DFT results

## Li2Ti6O13 (space group C2/m), substitutional Er on the Li site (Er_Li)
r2SCAN with HSE06 band edges results
remark: further charges may be stable
photoluminescence linewidth at 300 K for recombination of a valence-band hole with the defect in charge state +1: 0.61 eV

## ordered MgTe0.75S0.25 (space group Pmn21), S vacancy (V_S)
r2SCAN+rVV10 with HSE06 band edges results
remark: further charges may be stable
free-to-bound emission linewidth at 300 K (electron capture in charge state +2): 0.58 eV

## Sm(SeO3)Cl (space group Pnma), interstitial H
r2SCAN with HSE06 band edges results
photoluminescence linewidth at 300 K for recombination of a valence-band hole with the defect in charge state 0: 0.81 eV

## Cu4SnP10 (space group R3m), O on P's site, site 9b at 0.16 0.84 0.83
r2SCAN with HSE06 band edges results
remark: further charges may be stable
photoluminescence linewidth at 300 K for recombination of a valence-band hole with the defect in charge state -1: 0.26 eV

## Si2ON2 (space group Cmc21), B on Si's site
DD-RSH-CAM results
remark: further charges may be stable
free-to-bound emission linewidth at 300 K (electron capture in charge state 0): 0.85 eV

## Ba2SrTeO6 (space group R-3), substitutional vanadium on the Te site
r2SCAN with HSE06 band edges results
remark: further charges may be stable
free-to-bound emission linewidth at 300 K (electron capture in charge state 0): 0.80 eV

## ZnRh2O4 (space group Fd-3m), Rh on Zn's site
r2SCAN with HSE06 band edges results
photoluminescence linewidth at 300 K for recombination of a valence-band hole with the defect in charge state -1: 0.25 eV